DFT results

Cr1 Hg1 Np1 O6 (space group C2/c, No. 15) / r2SCAN+U / computed direct band gap 0.71 eV / computed SOC-corrected band gap 0.34 eV
Al15 Ga4 Zn1 (space group P4/mmm, No. 123) / r²SCAN / mean Zn Bader volume 17.3 Å³ / mean Ga Bader volume 20.0 Å³ / mean Al Bader volume 14.9 Å³
Cl1 O4 Pb1 Re1 (space group Pmn2_1, No. 31) / r²SCAN / index of refraction for a-polarized light 2.063 / refractive index for light polarized along the b axis 2.036 / refractive index for light polarized along the c axis 1.976
Ni8 Rh8 Sc6 Si7 (space group Fm-3m, No. 225) / r²SCAN / ΔHf -0.90 eV atom⁻¹